{"compound": "K₅AuO₂Se", "space_group": "#123", "method": "r2SCAN+rVV10", "volume of the unit cell [Å³]": 248.8, "number of atoms in the cell": 9, "volume per atom [Å³]": 27.65}
{"compound": "Cd₅HgSSe₅", "space_group": "#146", "method": "r2SCAN", "volume of the unit cell (hexagonal axes, 36 atoms) [Å³]": 1024}
{"compound": "YZnAl", "space_group": "#194", "method": "r2SCAN", "volume of the unit cell [Å³]": 124.0, "number of formula units Z": 2}
{"compound": "Co₂NiCu₃As₃", "space_group": "#194", "method": "r2SCAN+rVV10", "volume of the unit cell (Z = 2) [Å³]": 223.2}
{"compound": "In₂PSb", "space_group": "#156", "method": "PET-MAD-S 1.6 (machine-learned potential)", "volume of the unit cell [Å³]": 120.5, "number of formula units Z": 1, "volume per atom [Å³]": 30.12}
{"compound": "zinc-blende indium phosphide", "space_group": "#216", "method": "Vashishta (force field)", "volume of the unit cell (8 atoms) [Å³]": 202.1}
{"compound": "Ca₂TiO₄", "space_group": "#139", "method": "optPBE-vdW", "volume of the unit cell (Z = 2) [Å³]": 178.1, "volume per atom [Å³]": 12.72}
{"compound": "La4Si2O", "space_group": "I4/mmm", "method": "PBEsol", "volume of the unit cell (14 atoms) [Å³]": 361.1}
{"compound": "Li4Re3O8", "space_group": "R-3m", "method": "r2SCAN", "volume of the unit cell (hexagonal axes, Z = 6) [Å³]": 897.3}
{"compound": "ZrSn3Se8", "space_group": "P2/m", "method": "rev-vdW-DF2", "volume of the unit cell (12 atoms) [Å³]": 314.9}
{"compound": "CsNaAg₂Cl₄", "space_group": "#23", "method": "r2SCAN+rVV10", "volume of the unit cell [Å³]": 457.3, "number of formula units Z": 2, "volume per atom [Å³]": 28.58}
{"compound": "NbW3S7Se", "space_group": "P3m1", "method": "PBE+D3(BJ)", "volume of the unit cell (12 atoms) [Å³]": 215.4}
{"compound": "Sc₄PdPt₂", "space_group": "#166", "method": "r2SCAN", "volume of the unit cell (hexagonal axes, 21 atoms) [Å³]": 410.3}
{"compound": "Nb3V3C4", "space_group": "Amm2", "method": "HSE06", "volume of the unit cell [Å³]": 212.9, "number of formula units Z": 2}
{"compound": "AgO2F", "space_group": "C2221", "method": "r2SCAN+D3(BJ)", "volume of the unit cell (16 atoms) [Å³]": 202.4}
{"compound": "VMoN₂", "space_group": "#164", "method": "PBE", "volume of the unit cell [Å³]": 37.60, "number of atoms in the cell": 4}
{"compound": "NiPd₄Au₂", "space_group": "#65", "method": "r2SCAN", "volume of the unit cell (14 atoms) [Å³]": 214.2}
{"compound": "BiGa2RuO8", "space_group": "Cmmm", "method": "r2SCAN", "volume of the unit cell (Z = 2) [Å³]": 264.2}
{"compound": "K6U2Mo4O21", "space_group": "P-1", "method": "r2SCAN", "volume of the unit cell [Å³]": 603.2, "number of formula units Z": 1}
{"compound": "ScAgTiSe₄", "space_group": "#74", "method": "r2SCAN", "volume of the unit cell [Å³]": 667.2, "number of atoms in the cell": 28}
{"compound": "rock-salt aluminum arsenide", "method": "LDA", "volume of the unit cell (Z = 4) [Å³]": 143.9}
{"compound": "Si₂GeC", "space_group": "#8", "method": "AM05", "volume of the unit cell [Å³]": 357.7, "number of formula units Z": 6}
{"compound": "Zr4Al", "space_group": "I4/mmm", "method": "r2SCAN", "volume of the unit cell [Å³]": 218.1, "number of formula units Z": 2, "volume per atom [Å³]": 21.81}
{"compound": "Li₂HfWO₆", "space_group": "#146", "method": "r2SCAN", "volume of the unit cell (hexagonal axes, 30 atoms) [Å³]": 318.6}